{"formula": "cubic TbRu4P12", "sg": "Im-3", "xc": "r²SCAN", "reflectivity at 450 nm [%]": 43, "reflectivity at 550 nm [%]": 44, "reflectivity at 633 nm [%]": 45, "reflectivity at 650 nm [%]": 45}